First-principles data

Crystal  Symmetry  Theory  Result
In2Ni  Fm-3m  DFT-LDA  unit cell volume (12 atoms) 222.8 Å³
VW  Fd-3m  r2SCAN meta-GGA  conventional cell volume 233.1 Å³; number of formula units Z 8
MoK2Cl4  P4/mmm  HSEsol  unit cell volume 401.7 Å³; number of formula units Z 2
TaLaSr2O6  R-3  SevenNet-l3i5 (machine-learned potential)  cell volume V (hexagonal axes, 30 atoms) 467.6 Å³; volume per atom 15.59 Å³